Calculated properties

With r²SCAN, we obtain for GaMoTa in I4mm a resistivity × MFP, worst axis of 31.0 ×10⁻¹⁶ Ω m².

With r²SCAN, we obtain for Al2Au4Y3 in C2/m a resistivity × MFP, worst axis of 29.8 ×10⁻¹⁶ Ω m².

Calculations on RhCa4 in Cmce with r²SCAN+rVV10 yield a resistivity × MFP, worst axis of 26.2 ×10⁻¹⁶ Ω m².

Calculations on In3Pd12Ti in P4/mmm with r²SCAN yield a resistivity × MFP, worst axis of 33.0 ×10⁻¹⁶ Ω m².

With r²SCAN+rVV10, we obtain for Ba6NSe2I3 in C2/m a resistivity × MFP, worst axis of 57.0 ×10⁻¹⁶ Ω m².

Calculations on AgPt2Y3 in Cmmm with r²SCAN yield a resistivity × MFP, worst axis of 14.1 ×10⁻¹⁶ Ω m².

With r²SCAN, we obtain for YCa2 in P-3m1 a resistivity × MFP, worst axis of 29.5 ×10⁻¹⁶ Ω m².

Calculations on Au2La3N in C2/c with r²SCAN yield a resistivity × MFP, worst axis of 41.8 ×10⁻¹⁶ Ω m².

With r²SCAN, we obtain for ZrTi2S in Pnma a resistivity × MFP, worst axis of 28.6 ×10⁻¹⁶ Ω m².

Calculations on AlMgSc6 in P4/mmm with r²SCAN yield a resistivity × MFP, worst axis of 30.3 ×10⁻¹⁶ Ω m² and a current spin polarization of -1 %.

Calculations on AuTiZrN in Cmcm with r²SCAN yield a resistivity × MFP, worst axis of 35.7 ×10⁻¹⁶ Ω m².

With r²SCAN, we obtain for Ca2Ga6Al in P-3m1 a resistivity × MFP, worst axis of 30.9 ×10⁻¹⁶ Ω m².

Calculations on Fe8Si in I4/mmm with r²SCAN yield a resistivity × MFP, worst axis of 10.6 ×10⁻¹⁶ Ω m² and a current spin polarization of 55 %.

Calculations on La5Ge2Sb2 in Cmce with r²SCAN+rVV10 yield a resistivity × MFP, worst axis of 48.1 ×10⁻¹⁶ Ω m² and a current spin polarization of 41 %.

Calculations on Al3Au4Zr2 in Cmce with r²SCAN yield a resistivity × MFP, worst axis of 40.4 ×10⁻¹⁶ Ω m² and a current spin polarization of -6 %.

With r²SCAN, we obtain for Sr4Pt2Al3 in C2/m a resistivity × MFP, worst axis of 46.5 ×10⁻¹⁶ Ω m².

Calculations on CuPd9Nb2 in P4/mmm with r²SCAN yield a resistivity × MFP, worst axis of 52.8 ×10⁻¹⁶ Ω m².

Calculations on FeCr4Nb5 in P4/mmm with r²SCAN yield a resistivity × MFP, worst axis of 15.2 ×10⁻¹⁶ Ω m² and a current spin polarization of -12 %.

Calculations on Sn2ZnZr6 in P-62m with r²SCAN yield a resistivity × MFP, worst axis of 36.9 ×10⁻¹⁶ Ω m².

With r²SCAN, we obtain for Ni7La2 in R-3m a resistivity × MFP, worst axis of 36.3 ×10⁻¹⁶ Ω m² and a current spin polarization of -2 %.

With r²SCAN, we obtain for Pt8As in I4/mmm a resistivity × MFP, worst axis of 8.75 ×10⁻¹⁶ Ω m².

With r²SCAN, we obtain for Pd2InAl in P21 a resistivity × MFP, worst axis of 16.7 ×10⁻¹⁶ Ω m².

With r²SCAN, we obtain for AlCoSc in P-62m a resistivity × MFP, worst axis of 33.1 ×10⁻¹⁶ Ω m².

With r²SCAN, we obtain for SnGa2Mg in P4/mmm a resistivity × MFP, worst axis of 7.45 ×10⁻¹⁶ Ω m².

With r²SCAN+rVV10, we obtain for IrNi2Te6 in C2/m a resistivity × MFP, worst axis of 38.5 ×10⁻¹⁶ Ω m².

With r²SCAN, we obtain for Al4NiMn3 in Pmmm a resistivity × MFP, worst axis of 33.3 ×10⁻¹⁶ Ω m².

With r²SCAN, we obtain for Zn3Pt2IrLa3 in P-62m a resistivity × MFP, worst axis of 22.6 ×10⁻¹⁶ Ω m².

Calculations on In3Nb2Ti4 in C2/m with r²SCAN yield a resistivity × MFP, worst axis of 45.3 ×10⁻¹⁶ Ω m².

Calculations on Zn2Pt8Sb in C2/m with r²SCAN yield a resistivity × MFP, worst axis of 17.3 ×10⁻¹⁶ Ω m².

With r²SCAN+rVV10, we obtain for CaSbAs in Cmcm a resistivity × MFP, worst axis of 115 ×10⁻¹⁶ Ω m².

With r²SCAN, we obtain for VNbHf2Ge2 in Immm a resistivity × MFP, worst axis of 21.6 ×10⁻¹⁶ Ω m².

Calculations on ZrTiB4 in Immm with r²SCAN yield a resistivity × MFP, worst axis of 25.0 ×10⁻¹⁶ Ω m².